[DFT-r2SCAN] Cd2Hg4Zn6Te3Se9 in Fmm2: mean distance from Te to its 4 nearest neighbours = 2.714 Å